Simulation summary

[r2SCAN+U] ZnNiVO4 in Imma, #74: field gradient Vzz (Zn) = -1.26 ×10²¹ V/m², field gradient's asymmetry (Zn) = 0.74, quadrupole coupling size (Zn) = 3.71 MHz, highest NQR line (Zn) = 1.03 MHz, field gradient Vzz (Ni) = 0.82 ×10²¹ V/m², field gradient's asymmetry (Ni) = 0.76
[HSE06] MgSbAsO6 in P-31c, #163: theoretical band gap = 4.65 eV